Calculated properties

CaLaNi2Si4 [Amm2] by r2SCAN → unit cell volume (16 atoms) 278.1 Å³
barium sodium copper oxide (Ba₄NaCuO₆) [C2/m] by vdW-DF3-opt2 → unit cell volume 425.0 Å³, number of atoms in the cell 24, volume per atom 17.71 Å³
Fe2W2O9 [Cmc21] by r2SCAN+U → unit cell volume 745.7 Å³, number of formula units Z 4
lead titanium antimonide (PbTiSb₂) [R3m] by vdW-DF-cx → unit cell volume (hexagonal axes) 429.4 Å³, number of atoms in the cell 12
RuRhZnSn intermetallic [F4̄3m] by HSEsol → unit cell volume 230.6 Å³, number of formula units Z 4, volume per atom 14.41 Å³
NbSi₄GeC₄ [Cm] by PET-OMat-S (machine-learned potential) → unit cell volume 257.6 Å³, number of atoms in the cell 20, volume per atom 12.88 Å³
silver zinc fluoride (Ag₇ZnF₁₂) [R3̄] by r2SCAN → unit cell volume (hexagonal axes) 1221 Å³, number of formula units Z 3
CsTiO₆I [P312] by MACE-MPA-0+D3(BJ) (machine-learned potential) → unit cell volume 160.6 Å³, number of atoms in the cell 9
Sb [Im3̄m] by r2SCAN+D3(BJ) → unit cell volume (2 atoms) 52.48 Å³
scandium manganese silicide (ScMnSi) [P4/nmm] by r2SCAN → unit cell volume (6 atoms) 96.70 Å³
erbium iron germanide (ErFe₃Ge₂) [P6₃/mmc] by r2SCAN → unit cell volume (12 atoms) 187.4 Å³, volume per atom 15.62 Å³
ordered Sn₀.₅Ge₀.₅ [P3m1] by GFN1-xTB (tight binding) → unit cell volume 228.2 Å³, number of atoms in the cell 8
mercury zinc selenide (HgZn₃Se₄) [P3m1] by PBEsol → unit cell volume 191.3 Å³, number of formula units Z 1
Ga₆AlN₆Sb [R3m] by PBEsol → unit cell volume (hexagonal axes) 555.3 Å³, number of formula units Z 3
La6Mn4P4O7 [P-4m2] by r2SCAN → unit cell volume 384.7 Å³, number of atoms in the cell 21
AcCuSn intermetallic [I4₁md] by r2SCAN → unit cell volume 328.4 Å³, number of formula units Z 4
FeNiP [P-62m] by PBE → unit cell volume (Z = 3) 99.18 Å³
FeCo4Mn [P3m1] by HSE06 → unit cell volume (Z = 1) 76.70 Å³
CuBeAlSi₂S₇ [P6₁] by r2SCAN → unit cell volume (Z = 6) 1540 Å³
Hf2NbTa2C5 [Imm2] by PBE → unit cell volume 233.0 Å³, number of formula units Z 2
zirconium carbide (Zr₇C₂) [P3] by r2SCAN → unit cell volume 353.9 Å³, number of atoms in the cell 18
copper gallium aluminum oxide (Cu₂GaAlO₄) [P3̄m1] by PBEsol → unit cell volume 83.46 Å³, number of formula units Z 1, volume per atom 10.43 Å³
Sb₂O₃ [P4̄2₁c] by PBE → unit cell volume 347.8 Å³, number of atoms in the cell 20, volume per atom 17.39 Å³
rubidium cerium mercury oxide (RbCeHgO₃) [C2/m] by r2SCAN → unit cell volume 502.8 Å³, number of atoms in the cell 24